Computed values

compound; symmetry; system; method; remark; work function [eV]
ScCoGe; -; (10-10) surface slab, ~11 Å thick, indexed on the ordered crystal's axes, outermost Sc replaced by Hf; DFT-LDA; doubtful; 3.96
Nb2C; Pnma, no. 62; (101)-oriented surface, Nb-terminated, with Nb and Nb beneath; r²SCAN; -; 3.63
YRh2B2C; I4/mmm; (100) surface, 5.6 Å film; HISS+SOC; -; 4.27
TiW3; P4/mmm, no. 123; (001)-oriented surface, TiW-terminated, with 2 W beneath; r²SCAN; -; 3.86
Zr5CN4; R-3m, no. 166; (01-12)-oriented surface; r²SCAN; -; 3.09
VGa; P4/mmm, no. 123; (100)-oriented surface, Ga-terminated, with V beneath; r²SCAN; -; 4.22
W2N; P63/mmc, no. 194; (10-10)-oriented surface; r²SCAN; -; 4.88
Ge3Si; P-4m2, no. 115; (101)-oriented surface, terminated by a half layer of Ge, with GeSi beneath; r²SCAN; -; 4.83
Zr3SbN; Cmcm, no. 63; (010)-oriented surface; r²SCAN; -; 4.56
Lu2Sc3O7; C2/m, no. 12; (31-1)-oriented surface; r²SCAN; -; 2.33
Zr4BN2; Cmcm, no. 63; (130)-oriented surface, ZrB-terminated, with 2 Zr beneath; r²SCAN; -; 3.43
TlCu2Te2; I4/mmm; (001) surface; r2SCAN+rVV10; -; 3.46
ZrCuGeAs; P4/nmm, no. 129; (100)-oriented surface, film 5.5 angstroms in thickness; optPBE-vdW; -; 4.70
HfZrN2; P4/mmm, no. 123; (110)-oriented surface; r²SCAN; -; 2.10
ZrTi3; P6/mmm, no. 191; (40-41)-oriented surface; r²SCAN; -; 3.26
Sc12Co6In; Im-3, no. 204; (411)-oriented surface; r²SCAN; -; 3.17
SrMgZn; P-6m2, no. 187; (11-20)-oriented surface, film 12.0 angstroms in thickness; DFT-LDA; -; 3.22
Zr5Sn3S; P63/mcm, no. 193; (0001)-oriented surface, terminated by Zr (out of Zr2S), with Zr3Sn3 beneath; r²SCAN; -; 3.24
Co3Al2B2; Cmmm, no. 65; (101)-oriented surface; r²SCAN; -; 4.94
Hf2ZrNi9; P63/mmc, no. 194; (10-11)-oriented surface, spin polarization neglected; r²SCAN; -; 4.49
SrIrIn4; Pmma, no. 51; (100)-oriented surface, In-terminated, with SrIrIn beneath; r²SCAN; -; 3.86
Ti2CrRh; P4/mmm, no. 123; (001)-oriented surface, Rh-terminated, with Ti beneath; r²SCAN; -; 4.03
Ta3Zn2N; P4132, no. 213; (310)-oriented surface; r²SCAN; -; 4.22
ZrGa2; Cmmm, no. 65; (001)-oriented surface, terminated by a half layer of Ga, with Zr2Ga beneath; r²SCAN; -; 4.12
RuSbP; Pmn21, no. 31; (110)-oriented surface, film 10.6 angstroms in thickness; r²SCAN; -; 4.74
Hf2OsCd; P4/nmm, no. 129; (001)-oriented surface; r²SCAN; -; 3.47
Nd2Zn6Ge3; P-62m; (11-21) surface, ending in 4 Zn over Zn; r²SCAN; -; 3.85
Ir2AuZn3; Cmmm, no. 65; (110)-oriented surface, Au-terminated, with Zn beneath; r²SCAN; -; 4.71
NiRh3; P63/mmc, no. 194; (10-11)-oriented surface; r²SCAN; -; 4.74
RhAuIn4; P4/mmm, no. 123; (001)-oriented surface, terminated by 2 In, with Rh beneath; r²SCAN; -; 3.73
LaAu2; Imma, no. 74; (110)-oriented surface, film 9.8 angstroms in thickness; r2SCAN+D3(BJ)+SOC; -; 3.38
NiPd3; P4/mmm, no. 123; (102)-oriented surface; r²SCAN; -; 4.94